titanium vanadium oxide (Ti2VO6) in #136 was studied in r²SCAN+U with the gap of HSE06, with independent particles, where its 248 nm k value of the film equals 1.25 and its Re(ñ) of the film at 248 nm equals 3.05.
vanadium iron germanide (VFe6Ge) in #123 was studied in r²SCAN, with independent particles, where its 248 nm k value of the film equals 2.52 and its Re(ñ) of the film at 248 nm equals 1.62.